Calculations on luzonite-type In$_{0.75}$Ga$_{0.25}$As in P-43m, No. 215 with r²SCAN yield a ρ$_{calc}$ of 5.492 g/cm^3, a mean nearest-neighbour (NN) spacing of 2.544 Å, a unit-cell parameter a of 5.998 Å and a ⟨d⟩ from the As site to its 4 NNs of 2.599 Å.
With r²SCAN, we obtain for AlMn$_2$O$_7$Sr$_2$Y in Ima2, No. 46 a T$_N$ of 210 K, a T$_{MF}$ of 395 K, a Weiss temperature of -493 K, a width of the magnon spectrum of 41 meV, a speed of the fastest magnons of 15 km s⁻¹ and a spin-wave velocity along the slowest direction of 5.8 km s⁻¹.